| formula | symmetry | method | remark | result |
|---|---|---|---|---|
| Ni3Sn | P63/mmc | r2SCAN | - | one-dimensional rms displacement of Ni atoms at 298 K 0.076 Å; one-dimensional rms displacement of Sn atoms at 298 K 0.066 Å |
| ordered Ga₀.₅Al₀.₅Sb | P4̄m2 | r²SCAN+rVV10 | - | one-dimensional rms displacement of Ga atoms at 298 K 0.107 Å; one-dimensional rms displacement of Al atoms at 298 K 0.105 Å; one-dimensional rms displacement of Sb atoms at 298 K 0.098 Å |
| LaPtSi2 | Cmcm | r2SCAN | - | one-dimensional rms displacement of La atoms at 298 K 0.071 Å; one-dimensional rms displacement of Pt atoms at 298 K 0.067 Å; one-dimensional rms displacement of Si atoms at 298 K 0.079 Å |
| MgNiO₂ | R3̄m | r²SCAN+U | - | one-dimensional rms displacement of Mg atoms at 298 K 0.064 Å; one-dimensional rms displacement of Ni atoms at 298 K 0.059 Å; one-dimensional rms displacement of O atoms at 298 K 0.064 Å |
| BaFeTeO₆ | P312 | r²SCAN+U | Force constants that were fitted to randomly displaced supercells do give a clearly imaginary mode, which these waves may have missed | one-dimensional rms displacement of Ba atoms at 298 K 0.099 Å; one-dimensional rms displacement of Fe atoms at 298 K 0.081 Å; one-dimensional rms displacement of Te atoms at 298 K 0.076 Å; one-dimensional rms displacement of O atoms at 298 K 0.101 Å |
| Al₁₀Ge₂O₁₉ | Cmc2₁ | r2SCAN | - | one-dimensional rms displacement of Al atoms at 298 K 0.064 Å; one-dimensional rms displacement of Ge atoms at 298 K 0.061 Å; one-dimensional rms displacement of O atoms at 298 K 0.076 Å |
| Zr₅Sn₃B | P6₃/mcm | r2SCAN | - | one-dimensional rms displacement of Zr atoms at 298 K 0.068 Å; one-dimensional rms displacement of Sn atoms at 298 K 0.073 Å; one-dimensional rms displacement of B atoms at 298 K 0.079 Å |
| In₂HfO₅ | Pnma | r2SCAN | - | one-dimensional rms displacement of In atoms at 298 K 0.076 Å; one-dimensional rms displacement of Hf atoms at 298 K 0.062 Å; one-dimensional rms displacement of O atoms at 298 K 0.089 Å |
| Cu2HgSnTeS3 | Cm | r2SCAN | - | one-dimensional rms displacement of Cu atoms at 298 K 0.139 Å; one-dimensional rms displacement of Hg atoms at 298 K 0.153 Å; one-dimensional rms displacement of Sn atoms at 298 K 0.103 Å; one-dimensional rms displacement of Te atoms at 298 K 0.109 Å; one-dimensional rms displacement of S atoms at 298 K 0.109 Å |
| ordered Ga₀.₂₅Al₁.₇₅O₃ | R3̄ | r2SCAN | - | one-dimensional rms displacement of Ga atoms at 298 K 0.053 Å; one-dimensional rms displacement of Al atoms at 298 K 0.054 Å; one-dimensional rms displacement of O atoms at 298 K 0.058 Å |
| Hg3OCl4 | P213 | r2SCAN | - | one-dimensional rms displacement of Hg atoms at 298 K 0.159 Å; one-dimensional rms displacement of O atoms at 298 K 0.161 Å; one-dimensional rms displacement of Cl atoms at 298 K 0.180 Å |
| Bi₂Sn₂Te₅ | P3̄m1 | r²SCAN+rVV10 | - | one-dimensional rms displacement of Bi atoms at 298 K 0.119 Å; one-dimensional rms displacement of Sn atoms at 298 K 0.136 Å; one-dimensional rms displacement of Te atoms at 298 K 0.119 Å |
| Rb2MnP2S6 | P21/c | r²SCAN+rVV10 | - | one-dimensional rms displacement of Rb atoms at 298 K 0.184 Å; one-dimensional rms displacement of Mn atoms at 298 K 0.144 Å; one-dimensional rms displacement of P atoms at 298 K 0.117 Å; one-dimensional rms displacement of S atoms at 298 K 0.146 Å |
| CaMg₂Sb₂ | P3̄m1 | r²SCAN+rVV10 | - | one-dimensional rms displacement of Ca atoms at 298 K 0.111 Å; one-dimensional rms displacement of Mg atoms at 298 K 0.109 Å; one-dimensional rms displacement of Sb atoms at 298 K 0.095 Å |
| YMgCuP₂ | P3m1 | r2SCAN | - | one-dimensional rms displacement of Y atoms at 298 K 0.078 Å; one-dimensional rms displacement of Mg atoms at 298 K 0.093 Å; one-dimensional rms displacement of Cu atoms at 298 K 0.126 Å; one-dimensional rms displacement of P atoms at 298 K 0.081 Å |
| La₄Pb₃ | I4̄3d | r2SCAN | - | one-dimensional rms displacement of La atoms at 298 K 0.105 Å; one-dimensional rms displacement of Pb atoms at 298 K 0.104 Å |